Computed values

[DFT-r2SCAN] Fe₄Co₃Ge [#166]: unit cell volume (hexagonal axes, 24 atoms) = 282.7 Å³, volume per atom = 11.78 Å³
[GAM] KBaTa2O6 [Fm-3m]: unit cell volume = 544.6 Å³, number of formula units Z = 4
[DFT-PBEsol] KAgCl₂ [#8]: volume of the conventional unit cell (Z = 2) = 254.5 Å³
[DFT-r2SCAN] CdGd₃O [#166]: volume of the conventional unit cell (hexagonal axes) = 339.5 Å³, number of atoms in the cell = 15